According to r2SCAN+rVV10, Zn2AlO2(AsO4) [Pmn21] has a unit-cell volume of 824.8 Å³, a number of formula units Z of 8 and a volume per atom of 10.31 Å³.
According to r2SCAN+rVV10, O1-NiO2 [P-3m1] has a unit cell volume (Z = 1) of 28.84 Å³.
According to r2SCAN, ScHf5Zn6 [Immm] has a cell volume (24 atoms) of 425.5 Å³ and a volume per atom of 17.73 Å³.
According to OFR2, Ir2Si3 [P-3m1] has a cell volume V of 72.50 Å³, a number of atoms in the cell of 5 and a volume per atom of 14.50 Å³.
According to r2SCAN, LuY3H6 [F-43m] has a unit cell volume (80 atoms) of 1092 Å³.
At the r2SCAN level, LiNb4O6 [Pmmm] shows a unit cell volume (Z = 1) of 141.0 Å³.
According to EAM (force field), Fe5PtPd4 [Cmmm] has a cell volume (20 atoms) of 264.4 Å³ and a volume per atom of 13.22 Å³.
At the PBEsol level, Fe3Zn [Pm-3m] shows a unit cell volume (Z = 1) of 45.72 Å³.
According to MACE-MPA-0 (machine-learned potential), PdNiGe [P3m1] has a unit cell volume of 85.88 Å³ and a number of formula units Z of 2.
At the PBEsol level, LaAuCuGa2 [P4/nmm] shows a unit cell volume (10 atoms) of 189.3 Å³ and a volume per atom of 18.93 Å³.
According to r2SCAN, Li2Ti3Br8 [P3m1] has a volume of the unit cell (Z = 1) of 311.9 Å³.
At the r2SCAN level, Y2Ge3Si2 [C2/m] shows a unit cell volume of 282.7 Å³, a number of atoms in the cell of 14 and a volume per atom of 20.20 Å³.
At the optB88-vdW level, RuIr [R-3m] shows a unit-cell volume (hexagonal axes, 6 atoms) of 85.50 Å³.
According to PBEsol, AlSc2Ga3N6 [P3m1] has a unit cell volume (Z = 1) of 118.1 Å³ and a volume per atom of 9.838 Å³.
According to LAK, RuSi2 [Fm-3m] has a unit cell volume of 182.3 Å³ and a number of formula units Z of 4.
At the PBEsol level, ordered CsNa0.5Li0.5Te0.5Se0.5 [I212121] shows a unit cell volume of 811.7 Å³, a number of atoms in the cell of 24 and a volume per atom of 33.82 Å³.
At the r2SCAN level, Cu2HfSe3 [C2/m] shows a cell volume V of 501.4 Å³ and a number of atoms in the cell of 24.
According to PBEsol, Y2Ge2O7 [P21/m] has a volume of the conventional unit cell of 298.8 Å³ and a number of formula units Z of 2.
According to r2SCAN, HfFe4Si2 [Pnnm] has a unit cell volume of 181.7 Å³ and a number of atoms in the cell of 14.
At the r2SCAN level, Mn2FeGa7N10 [P-4m2] shows a cell volume of 225.6 Å³ and a number of formula units Z of 1.
According to LDA, BTe [Fmm2] has a volume of the conventional unit cell (16 atoms) of 329.5 Å³ and a volume per atom of 20.59 Å³.
At the r2SCAN level, Ca4H6O [P42/nmc] shows a volume of the unit cell (Z = 2) of 315.0 Å³.
According to PBEsol, Pr2AlGe4 [Pnma] has a conventional cell volume (28 atoms) of 600.6 Å³.
At the r2SCAN level, GdN [Fm-3m] shows a cell volume V (8 atoms) of 123.0 Å³.